DFT results

Within r2SCAN, monoclinic Hf<sub>2</sub>Zr<sub>3</sub>NbN<sub>6</sub> (space group C2/m) is found to have a unit cell volume (Z = 2) of 280.6 Å³. hcp metallic silver was studied in rev-vdW-DF2, where its conventional cell volume (2 atoms) equals 34.50 Å³. Sr2ScSbO6 (space group P21/c) was studied in PET-OMAD-S (machine-learned potential), where its cell volume equals 259.0 Å³, its number of atoms in the cell equals 20 and its volume per atom equals 12.95 Å³. Within rev-vdW-DF2, trigonal SnMo<sub>2</sub>Te<sub>6</sub> (space group P-3m1) is found to have a cell volume V of 243.6 Å³ and a number of atoms in the cell of 9.